Calculated properties

r2SCAN+rVV10 gives TeSe2 (R-3m) an exfoliation energy per unit area of 19.0 meV/Å^2, an E_exf per atom of 85 meV/atom and an exfoliation energy E_exf referenced to a more stable stacking sequence of 20.6 meV/Å^2.

r2SCAN+rVV10 gives As2SeS2 (P21/c) an exfoliation energy per unit area of 18.8 meV/Å^2, an E_exf per atom of 106 meV/atom, an ionisation energy of the monolayer of 5.87 eV and an electron affinity EEA of the free-standing monolayer of 3.53 eV.